ordered ZnTe0.25Se0.75 (space group #160) by r2SCAN+rVV10, harmonic → highest phonon frequency calculated with r2SCAN 246 cm⁻¹, phonon entropy at 298 K calculated with r2SCAN 74.4 J/(mol K), r2SCAN imaginary soft-mode frequency (most negative value, 0 if none) 0 cm⁻¹, 1D u_rms(Te) at 0 K (r2SCAN) 0.0388 angstrom, r2SCAN Te-projected mean phonon frequency ⟨ω⟩ 127 cm⁻¹, ⟨F⟩_Te (r²SCAN) 153 N/m
ordered In0.5Ga0.5N (space group #26) by r²SCAN → constant-volume heat capacity at 50 K 6.4 J/(mol K), constant-volume heat capacity at 100 K 16.0 J/(mol K), constant-volume heat capacity at 200 K 28.8 J/(mol K), constant-volume heat capacity at 298 K 37.0 J/(mol K), constant-volume heat capacity at 600 K 45.8 J/(mol K), constant-volume heat capacity at 1000 K 48.4 J/(mol K)
a-Zr60Ta14B26 by r²SCAN (remark: a learned potential made the glass) → density of states at the Fermi level 0.78 per eV per atom, unrenormalised electronic heat capacity coefficient 2.2 ×10⁻⁴ k_B/K per atom
MnPdTeO6 (space group #163) by r2SCAN+U → constant-volume heat capacity at 50 K 19.8 J/(mol K), constant-volume heat capacity at 100 K 59.4 J/(mol K), constant-volume heat capacity at 200 K 125.1 J/(mol K), constant-volume heat capacity at 298 K 164.7 J/(mol K), constant-volume heat capacity at 600 K 206.1 J/(mol K), constant-volume heat capacity at 1000 K 217.8 J/(mol K)
Sr2Ir3PtGe4 (space group #115) by r²SCAN → hull distance 78 meV/atom, E_coh per atom 5.29 eV atom⁻¹, density of states at the Fermi level 0.57 per eV per atom, bare electronic specific heat coefficient γ 13.4 mJ/(mol K²), ρ 10.86 g/cm3, energy of formation including the spin-orbit interaction -0.663 eV atom⁻¹
Rb3AgU2Se6 (space group #12) by r2SCAN+rVV10 → hull distance 45 meV/atom, E_coh per atom 4.21 eV atom⁻¹, density of states at the Fermi level 0.18 per eV per atom, bare electronic specific heat coefficient γ 5.0 mJ/(mol K²), ρ 6.01 g/cm3, energy of formation including the spin-orbit interaction -1.385 eV atom⁻¹
TiNi9As2 (space group #123) by r²SCAN → hull distance 52 meV/atom, E_coh per atom 4.59 eV atom⁻¹, density of states at the Fermi level 0.60 per eV per atom, bare electronic specific heat coefficient γ 16.9 mJ/(mol K²), ρ 8.92 g/cm3
Ag2IrO5 (space group #15) by r²SCAN → hull distance 69 meV/atom, E_coh per atom 3.77 eV atom⁻¹, density of states at the Fermi level 0.41 per eV per atom, bare electronic specific heat coefficient γ 7.68 mJ/(mol K²), ρ 8.35 g/cm3, energy of formation including the spin-orbit interaction -0.397 eV atom⁻¹
Y2PtSi3 (space group Fmmm) by r²SCAN → hull distance 0.0 meV/atom, E_coh per atom 5.75 eV atom⁻¹, density of states at the Fermi level 0.42 per eV per atom, bare electronic specific heat coefficient γ 6.00 mJ/(mol K²), ρ 6.49 g/cm3, energy of formation including the spin-orbit interaction -1.089 eV atom⁻¹
MgSi2B12 (space group #62) by r²SCAN → S_vib(50 K) 2 J/(mol K), S_vib(100 K) 12 J/(mol K), S_vib(200 K) 58 J/(mol K), S_vib(298 K) 118 J/(mol K), S_vib(600 K) 297 J/(mol K), S_vib(1000 K) 465 J/(mol K)
Co5CuTi6 (space group #65) by PBEsol+DMFT → Sommerfeld coefficient 50.22 mJ/(mol K²)
PdPt2Al (space group #123) by PBEsol+DMFT → Sommerfeld coefficient 7.988 mJ/(mol K²)
Zr4Co3Rh3Ni6 (space group Fmmm) by PBEsol+DMFT → Sommerfeld coefficient 99.41 mJ/(mol K²)
Sc3Cu2Ga3 (space group #63) by r²SCAN → hull distance 17 meV/atom, E_coh per atom 4.12 eV atom⁻¹, density of states at the Fermi level 0.46 per eV per atom, bare electronic specific heat coefficient γ 8.72 mJ/(mol K²), ρ 5.66 g/cm3
Zr3TaSe8 (space group #166) by r2SCAN+rVV10 → hull distance 37 meV/atom, E_coh per atom 5.37 eV atom⁻¹, density of states at the Fermi level 0.34 per eV per atom, bare electronic specific heat coefficient γ 9.7 mJ/(mol K²), ρ 5.98 g/cm3, energy of formation including the spin-orbit interaction -1.374 eV atom⁻¹
Ni2Cu3 (space group #12) by PBEsol+DMFT → Sommerfeld coefficient 14.650 mJ/(mol K²)